First-principles data

Q: What does DFT-r2SCAN give for SrHfO3 (strontium hafnate) (R-3)?
A: The unit cell volume (hexagonal axes, Z = 6) is 443.7 Å³.

Task: estimate the DFT-PBEsol result for Ti3N2 (R-3c).
Answer: unit cell volume (hexagonal axes, Z = 6) 327.0 Å³

Task: estimate the DFT-PBEsol result for SnIn (Pmmn).
Answer: cell volume (4 atoms) 103.6 Å³ and volume per atom 25.89 Å³

Task: estimate the DFT-r2SCAN result for CrAu4 (I4/m).
Answer: cell volume V 170.6 Å³, number of atoms in the cell 10 and volume per atom 17.06 Å³

Task: estimate the DFT-r2SCAN result for Pd2Ge (P63/mmc).
Answer: volume of the conventional unit cell 89.81 Å³ and number of formula units Z 2

Task: estimate the DFT-r2SCAN result for Mo2B (dimolybdenum boride) (Fddd).
Answer: unit cell volume 583.2 Å³ and number of formula units Z 16

Q: What does DFT-r2SCAN give for Hf2CoNiSi4 (Pm)?
A: The unit cell volume is 109.9 Å³, the number of formula units Z is 1 and the volume per atom is 13.74 Å³.

Task: estimate the DFT-r2SCAN result for Al3Ir3WSi2 (Cmmm).
Answer: cell volume 486.4 Å³ and number of atoms in the cell 36